First-principles data

According to r²SCAN, Mo6 Ta1 V2 W3 [Cmmm] has an imaginary part of the interband dielectric function at 3 eV of 22 and an imaginary part of the interband dielectric function at 5 eV of 20. At the r2SCAN+U level, Mo2 Na3 O6 Tb1 [C2/m] shows a m* of holes at 13° from the a-axis of 3.6 m0, a hole effective mass along [010] of 4.4 m0 and a hole effective mass at 13° from the normal to the ab plane of 5.2 m0. According to GGA-PBEsol, InAl3Sb4 [Pmm2] has a volume per atom of 30.4 Å³ per atom. At the r²SCAN level, Au2 In2 Rb1 [C2/m] shows a reflectance at a wavelength of 450 nm of 52 %, a reflectance at a wavelength of 550 nm of 53 %, a reflectance at a wavelength of 633 nm of 60 % and a reflectance at a wavelength of 650 nm of 63 %. At the r2SCAN+rVV10 level, Ba3Te2Se [P-3m1] (at 300 K) shows a phonon thermal conductivity (κ_ph) of 5.1 W/mK, a monoisotopic lattice thermal conductivity of 5.2 W/mK, a lattice thermal conductivity including grain-boundary scattering (100 nm grains) of 3.7 W/mK, a thermal diffusivity of the lattice of 5.1 mm²/s, a volumetric heat capacity at constant volume of 1.00 MJ/(m³ K) and a specific-heat-weighted anharmonic phonon linewidth in percent of frequency of 0.96. At the r²SCAN level, Cr1 Mn1 Pt6 [P4/mmm] (remark: the magnetic order is undecided) shows a total magnetic moment per atom of 0.00 μ_B/atom. According to r²SCAN, Al1 Ga2 In1 P4 [C2/m] has an electronic density of states near the Fermi level (within about 0.2 eV) of 0.298 states/eV per atom. According to r²SCAN, As2 Mn1 Zr1 [P4/nmm] has a Bader volume averaged over Zr sites of 14.3 Å^3, a Bader volume averaged over Mn sites of 12.8 Å^3 and a Bader volume averaged over As sites of 21.3 Å^3. At the r²SCAN level, Mg1 Rh4 Sc1 [F-43m] shows a 400–700 nm absorption cross section per volume of a sphere in water in the small-particle limit of 13 μm²/μm³ and a 700–1350 nm absorption cross section per volume of a sphere in water in the small-particle limit of 3.0 μm²/μm³. At the r2SCAN+rVV10 level, PtC6N4H12Cl2 [P-1] shows a platinum 5d occupation number per atom of 8.4, an occupied Pt 5d band center relative to the valence band maximum of -2.04 eV, a carbon 2p occupation number per atom of 2.7, an occupied C 2p band center relative to the valence band maximum of -5.49 eV, a nitrogen 2p occupation number per atom of 3.3 and an occupied N 2p band center relative to the valence band maximum of -5.13 eV. At the r2SCAN+rVV10 level, K2 Te3 [Pnma] shows an elastic shear modulus of 10.0 GPa, an E-modulus of 25.3 GPa, a Poisson's ratio ν of 0.27, a density of 4.16 g cm⁻³, a B of 17.5 GPa and an elastic anisotropy (universal index) of 0.86. At the r²SCAN level, Ga on As's site next to Ga on As's site in zinc-blende GaAs [F-43m] shows a binding energy E_b for Ga_As^{0} + Ga_As^{+} ⇌ (Ga_As-Ga_As)^{+} (> 0 is attractive) of 0.63 eV, a binding energy E_b for Ga_As^{0} + Ga_As^{0} ⇌ (Ga_As-Ga_As)^{0} (> 0 is attractive) of 0.69 eV, a binding energy E_b for Ga_As^{-} + Ga_As^{0} ⇌ (Ga_As-Ga_As)^{-} (> 0 is attractive) of 0.73 eV and a binding energy E_b for Ga_As^{-} + Ga_As^{-} ⇌ (Ga_As-Ga_As)^{2-} (> 0 is attractive) of 0.57 eV. At the r²SCAN level, Au1 Ni4 Sc1 [F-43m] shows a DOS at E_F of 0.85 per eV per atom. According to HSE06, Br1 Cl3 Pa1 [C2/m] has a calculated E_gap of 3.04 eV. According to r²SCAN, Pd1 Pt4 Rh3 [I4/mmm] has a rhodium 4d occupation number per atom of 8.2, a DOS-weighted average of E − E_F over occupied Rh 4d states of -2.72 eV, a palladium 4d occupation number per atom of 9.2, a DOS-weighted average of E − E_F over occupied Pd 4d states of -3.06 eV, a platinum 5d occupation number per atom of 8.9 and a DOS-weighted average of E − E_F over occupied Pt 5d states of -3.62 eV. At the r²SCAN level, Li2Ba2CeO5 [C2/m] shows a stiffness coefficient c11 of 126 GPa, a stiffness coefficient c12 of 46.5 GPa, a stiffness coefficient c13 of 53.9 GPa, a stiffness coefficient c22 of 184 GPa, a stiffness coefficient c23 of 55.4 GPa and a stiffness coefficient c33 of 116 GPa. At the r2SCAN+rVV10 level, monolayer HfS2 on Pt(100) (remark: the sheet didn't stay whole) shows an unrelaxed separation energy per unit area of 1.86 J/m2, a monolayer–substrate separation of 2.16 Å, a contact work function of 5.82 eV and a sheet-induced vacuum level shift of -0.565 eV. According to r²SCAN, ZrZnGaAl [Pmmm] has an electron-phonon resistivity at 300 K of 7.1 μΩ cm. At the r2SCAN+rVV10 level, non-crystalline 67.5TiO2-26.5Bi2O3-6Nb2O5 (mol%) (remark: a learned potential made the glass) shows an amorphous limit of thermal conductivity (Cahill–Pohl) at 300 K of 0.81 W/mK, a high-T Cahill-Watson-Pohl minimum thermal conductivity of 0.88 W/mK, a v_L of 4.35 km s⁻¹ and a transverse sound velocity of 2.29 km s⁻¹. According to r²SCAN, As1 Gd1 O1 Zn1 [P4/nmm] has a mean Gd on-site force constant of 178 N/m, a mean Zn on-site force constant of 81 N/m, a mean As on-site force constant of 115 N/m and a mean O on-site force constant of 164 N/m. According to r2SCAN+rVV10, Pmmn Cu3Al(001) on I4/m Ga2Te5(101) (remark: this method failed a lab check: work of separation) has a separation work of 1.20 J/m2. According to r²SCAN, Ca1 Ir2 O6 [Pnma] has a stiffness coefficient c11 of 283 GPa, a stiffness coefficient c12 of 53.3 GPa, a stiffness coefficient c13 of 142 GPa, a stiffness coefficient c22 of 374 GPa, a stiffness coefficient c23 of 75.4 GPa and a stiffness coefficient c33 of 228 GPa. At the HSE06 level, Fe on In's site in amorphous In2O3 (mean over sites) (remark: this method failed its lab check; a learned potential made the glass) shows a (+/0) defect level above the top of the valence band of 0.98 eV and a (+/0) defect level below the bottom of the conduction band of 1.14 eV. According to LDA, Ni1 W8 [I4/mmm] (lattice fixed to that of TiW8) has a calculated E_gap of 0.00 eV.